Computed values

| compound | space group | system | functional | remark | result |
|---|---|---|---|---|---|
| half-Heusler titanium cobalt antimonide | F4̄3m | C dopant on a Sb site, under the most favorable growth conditions for the defect | r²SCAN with HSE06 band edges | - | defect formation energy of the +3 charge state for EF at the valence band edge 3.78 eV; defect formation energy of the +2 charge state for EF at the valence band edge 4.31 eV; defect formation energy of the +1 charge state for EF at the valence band edge 4.52 eV; defect formation energy of the 0 charge state for EF at the valence band edge 4.98 eV; defect formation energy of the -1 charge state for EF at the valence band edge 5.47 eV |
| GaHf₃N₂ | P6₃/mmc | - | r2SCAN meta-GGA | - | N 2p PDOS per atom integrated over occupied states 4.1; normalized first moment of the occupied N 2p projected density of states about EF -5.63 eV |
| HfMoN₂ | P6̄m2 | - | r²SCAN-L | - | density of electronic states g(E) within roughly 0.4 eV on either side of the Fermi level 0.436 states/eV per atom |
| Hf₂PtSi₂ | Immm | - | vdW-DF2 | without LO-TO splitting | highest Γ-point phonon frequency 435 1/cm |
| In2O3 | - | Ta migration by the interstitial mechanism, bixbyite, charge +5 | RPA+ on HSE06's orbitals | In r2SCAN a form with the displaced host atom further from the guest, or the host further rearranged, lies up to 1.2 eV below the lowest compact form; this method missed its lab check | migration energy barrier for 3D percolation 1.61 eV |
| a-Ta₂O₅ | - | Al interstitial, arithmetic mean over sites | HSE06 hybrid DFT | this method failed its lab check; a learned potential made the glass; the carrier often lies away from the defect | (+3/+2) CTL above the VBM 4.27 eV; (+3/+2) CTL below the CBM 0.62 eV; (+2/+1) CTL above the VBM 4.07 eV; (+2/+1) CTL below the CBM 0.82 eV; (+3/+1) CTL above the VBM 4.17 eV; (+3/+1) CTL below the CBM 0.72 eV |
| BaMg₆Au₃ | P2₁/m | - | r2SCAN meta-GGA | - | bandgap calculated with spin–orbit coupling (SOC) 0.00 eV |
| Zr₂Se | Pnnm | neutral Zr monovacancy, 4g site at (0.3, 0.7, 0), under Zr-rich conditions | r2SCAN meta-GGA | - | unrelaxed defect formation energy 1.59 eV; net moment change 0.0 μB |
| NbV₂Pt₈ | C2/m | - | r2SCAN meta-GGA | - | modulus of the vanadium nuclear quadrupole coupling e²Qq/h 1.40 MHz; V NQR frequency ν_NQR (highest line) 0.298 MHz |
| NpHO | R-3m | - | r2SCAN meta-GGA | - | Np 6d PDOS per atom integrated over occupied states 1.5; mean energy of the filled neptunium 6d states measured from the valence band edge -4.81 eV; Np 5f PDOS per atom integrated over occupied states 4.1; mean energy of the filled neptunium 5f states measured from the valence band edge -0.48 eV; O 2p PDOS per atom integrated over occupied states 4.7; mean energy of the filled oxygen 2p states measured from the valence band edge -5.08 eV |
| Nb₃SiC | Cmcm | compare: mixture | LDA against the same mixture relaxed again | - | ΔE_LDA vs. competing-phase mixture -13 meV per atom |
| SrFe2Ga3 | Cmcm | - | r2SCAN meta-GGA | - | rigidity modulus 47.6 GPa; Young's modulus (Y) 118 GPa; Poisson ratio (ν) 0.24; volumetric mass density 6.22 g cm⁻³; K 75.9 GPa; elastic anisotropy (universal index) 0.36 |
| VFeCoGa | P4/nmm | - | MACE-MPA-0 (machine-learned potential) | - | total energy with respect to the F4̄3m-ordered phase -24.65 meV per atom |
| Hf₃Mn₂Cu | P4/mmm | - | r2SCAN meta-GGA | - | reflectance (λ = 450 nm) 40 %; reflectance (λ = 550 nm) 44 %; reflectance (λ = 633 nm) 45 %; reflectance (λ = 650 nm) 47 % |
| La₂Sn₅/Ga₂AsSb(001) | - | - | r2SCAN meta-GGA | - | specific interface energy γi -0.01 J m-2 |
| potassium fluorohafnate | Fm3̄m | - | r2SCAN meta-GGA | - | E_coh with spin-orbit coupling 5.06 eV atom⁻¹ |